Computed values

At the DFT-r2SCAN level, orthorhombic Fe$_6$AlB$_2$ (space group #71) shows a unit cell volume of 371.9 Å³ and a number of atoms in the cell of 36. At the DFT-PBEsol level, rhombohedral YLaAl$_2$O$_6$ (space group #146) shows a unit cell volume (hexagonal axes, Z = 3) of 350.7 Å³. According to DFT-r2SCAN, tetragonal MgZn$_2$BeO$_4$ (space group #121) has a unit cell volume (Z = 2) of 165.8 Å³. At the DFT-r2SCAN level, tetragonal MgRh$_3$Al$_2$ (space group #123) shows a unit cell volume (6 atoms) of 81.96 Å³. At the r2SCAN+rVV10 level, ZnCl2 (space group R-3m) shows a unit cell volume (hexagonal axes) of 188.6 Å³ and a number of atoms in the cell of 9. At the DFT-r2SCAN level, orthorhombic Y$_3$Cu$_4$Si$_4$ (space group #71) shows a unit cell volume (Z = 2) of 367.8 Å³. At the DFT-r2SCAN level, cubic Sr$_{21}$La$_6$O$_{26}$ (space group #225) shows a unit cell volume (Z = 4) of 3704 Å³. At the DFT-PBEsol level, cubic TiAuTl (space group #216) shows a unit cell volume of 251.9 Å³ and a number of formula units Z of 4.